Simulation summary

With r²SCAN, we obtain for SiO2 (#20) a volume of the conventional unit cell (24 atoms) of 357.1 Å³.